First-principles data

Task: estimate the r²SCAN+rVV10 result for rhombohedral RbGeI₃ (R3m).
Answer: cell volume (hexagonal axes, 15 atoms) 618.6 Å³

Task: estimate the PBE+D3(BJ)-ATM result for α-cristobalite SiO2 (P41212).
Answer: cell volume (12 atoms) 167.8 Å³ and volume per atom 13.99 Å³

Task: estimate the PBEsol result for K₂MgZnF₆ (Fm3̄m).
Answer: cell volume 519.1 Å³, number of formula units Z 4 and volume per atom 12.98 Å³

Task: estimate the PBEsol result for HfZr2NbN4 (I4/mmm).
Answer: cell volume (16 atoms) 181.9 Å³

Task: estimate the r2SCAN result for Ba₂HCl₂F (P4/nmm).
Answer: cell volume (Z = 2) 280.6 Å³ and volume per atom 23.38 Å³

Task: estimate the SevenNet-0 (machine-learned potential) result for HfAu₅Al (P4/mmm) (remark: doubtful: it relaxed to a cell whose proportions differ from the given one's by over 8%).
Answer: cell volume (7 atoms) 130.0 Å³ and volume per atom 18.58 Å³

Task: estimate the r2SCAN result for BeZrN₂ (P6₃/mmc).
Answer: cell volume (Z = 2) 101.0 Å³

Q: What does PET-OMat-S (machine-learned potential) give for Y₃As₂Bi (P3̄m1)?
A: The cell volume is 161.3 Å³ and the number of formula units Z is 1.

Task: estimate the r²SCAN+rVV10 result for Sb₁₆Te₃ (R3̄m).
Answer: cell volume (hexagonal axes) 1774 Å³, number of formula units Z 3 and volume per atom 31.12 Å³

Task: estimate the PET-MAD-S 1.6 (machine-learned potential) result for TaNbW₆ (P4/mmm).
Answer: cell volume 131.3 Å³, number of atoms in the cell 8 and volume per atom 16.41 Å³

Task: estimate the r2SCAN result for La₂Ru₂Sn (C2/c).
Answer: cell volume 475.0 Å³ and number of atoms in the cell 20

Q: What does rigid-ion Morse (force field) give for Sc₂TiO₅ (Cmc2₁)?
A: The cell volume (Z = 4) is 399.0 Å³.